Q: What does r2SCAN+rVV10 give for Cs$_{2}$SrH$_{2}$F$_{2}$ (I4/mmm) (remark: with a line 100% as strong at 364 cm⁻¹)?
A: The strongest IR peak wavenumber is 1210 cm-1.